compound, space group, method, result
TiNbAlC, "P6̄m2, no. 187", PBEsol, volume of the unit cell 223.6 Å³; number of atoms in the cell 16
Ru₃Rh, "P6̄m2, no. 187", MACE-MPA-0 (machine-learned potential), unit cell volume (4 atoms) 55.66 Å³
InBP2, P-4m2, MS2, volume of the unit cell 141.4 Å³; number of atoms in the cell 8
MgZnHg4Se4Te2, Cm, HISS, unit cell volume 699.3 Å³; number of atoms in the cell 24; volume per atom 29.14 Å³
ScVGaAs, "Pmn2₁, no. 31", PET-OMAD-S (machine-learned potential), cell volume 128.7 Å³; number of atoms in the cell 8
Sn₂CGe, "R3m, no. 160", LDA, "conventional cell volume (hexagonal axes, 12 atoms) 253.6 Å³"
TaNiGa₂, "I4/mmm, no. 139", PBE, unit cell volume (Z = 2) 120.5 Å³
diamond cubic Si, Fd-3m, r²SCAN, unit cell volume (8 atoms) 161.0 Å³
NaOsO₄, "I4₁/a, no. 88", r²SCAN, conventional cell volume 326.4 Å³; number of atoms in the cell 24; volume per atom 13.60 Å³
ZrAs2, Pnma, r2SCAN+rVV10, cell volume (Z = 4) 228.2 Å³; volume per atom 19.02 Å³
NaTl₂TaSe₄, "I4̄2m, no. 121", PET-OMat-S (machine-learned potential), unit cell volume 491.1 Å³; number of atoms in the cell 16
TiTc₂O₆, "C2/m, no. 12", r²SCAN, unit-cell volume 186.5 Å³; number of formula units Z 2
SnHfSi2O8, Cmmm, SCAN, conventional cell volume (24 atoms) 238.1 Å³
TiC₂O₆, "C2, no. 5", PBE, unit cell volume 183.4 Å³; number of atoms in the cell 18; volume per atom 10.19 Å³
La₄Fe₂AlGaC₂, "I4/mmm, no. 139", r²SCAN, unit-cell volume 440.0 Å³; number of formula units Z 2
Ba₂SrHfTi₂O₉, "P3m1, no. 156", SevenNet-l3i5 (machine-learned potential), volume of the conventional unit cell (Z = 1) 202.0 Å³
indium antimonate, "P2₁/c, no. 14", optB86b-vdW, volume of the unit cell (12 atoms) 149.9 Å³
Ga₂PSb, "R3m, no. 160", PBE, conventional cell volume (hexagonal axes) 303.5 Å³; number of formula units Z 3
AgBiO₂, "P4mm, no. 99", PBE+D4, cell volume (4 atoms) 60.69 Å³; volume per atom 15.17 Å³
Cs₂BiOF₅, "I4mm, no. 107", r2SCAN+D3(BJ)-ATM, conventional cell volume 396.5 Å³; number of formula units Z 2
PtAu, "Pm3̄m, no. 221", EAM (force field), unit cell volume 32.60 Å³; number of formula units Z 1
Li₄UO₅, "I4/m, no. 87", r²SCAN, cell volume 198.8 Å³; number of formula units Z 2; volume per atom 9.940 Å³
Ti₄InAlN₂, "P3̄m1, no. 164", r2SCAN+rVV10, cell volume V 217.3 Å³; number of atoms in the cell 16
V₅Mo, "P3̄m1, no. 164", PET-OMAD-S (machine-learned potential), unit cell volume 79.83 Å³; number of atoms in the cell 6
Ti₂Si₄C₅, "R3̄m, no. 166", rVV10, "cell volume V (hexagonal axes, Z = 3) 363.8 Å³"
orthorhombic lanthanum tantalate, -, HSE06, unit cell volume (24 atoms) 328.5 Å³
LaCu3Sc2O6, P-62m, r²SCAN, unit cell volume (Z = 2) 335.8 Å³
Nb₂PtSe₄S₂, "C2/m, no. 12", r2SCAN+rVV10, unit cell volume 385.0 Å³; number of formula units Z 2
BaBeSbH, "P3m1, no. 156", PET-OMat-S (machine-learned potential), conventional cell volume 86.20 Å³; number of formula units Z 1
CuCoInO₄, "R3m, no. 160", r2SCAN+U, cell volume V (hexagonal axes) 240.9 Å³; number of formula units Z 3
Zr₂V, "P6̄m2, no. 187", SevenNet-0 (machine-learned potential), unit cell volume 60.62 Å³; number of formula units Z 1; volume per atom 20.21 Å³
ZnMoN2, P63mc, r²SCAN, unit cell volume 84.08 Å³; number of formula units Z 2